Co-Cu-Al compound CoCu2Al2 in I4/mmm, No. 139
functional: PBEsol+DMFT
largest local d moment surviving at long times in the paramagnet: 1.258 Bohr magnetons
largest instantaneous d-electron local moment: 1.695 Bohr magnetons
mass enhancement m*/m: 3.730

C12H9BrClN3O3 in Cc, No. 9
functional: r²SCAN+rVV10
principal EFG component Vzz at the Br site: 83.3 ×10²¹ V/m²
(Vxx − Vyy)/Vzz at the Br site: 0.17
magnitude of the Br quadrupole coupling constant: 622 MHz
maximum bromine nuclear quadrupole resonance (NQR) frequency: 312 MHz
principal EFG component Vzz at the Cl site: 36.2 ×10²¹ V/m²
(Vxx − Vyy)/Vzz at the Cl site: 0.24

V0.75Sc0.25B2 in P6/mmm, random alloy
functional: r2SCAN
mixing energy per atom (ΔE_mix): 2.6 meV/atom
regular solution parameter Ω: 0.042 eV per shared site
volumetric mass density: 4.78 g/cc
relative volume of mixing ΔV_mix/V_Vegard: -0.7 %

GaRbH2AsO4F3 in C2/c, No. 15
functional: r2SCAN
band gap pressure coefficient: 60.6 meV/GPa
calculated change in band gap per unit volumetric strain: -1.73 eV
calculated volume deformation potential of the minimum direct band gap: -1.83 eV
bulk modulus (K): 28.5 GPa